DFT results

Formula	Symmetry	Theory	Derivative of the HSE06 energy gap with respect to ln V [eV]	Derivative of the minimum direct HSE06 bandgap with respect to ln V [eV]
KAt	Pm-3m	HSE06 under pressure (with r2SCAN+rVV10's cells and pressures)	-1.50	-2.26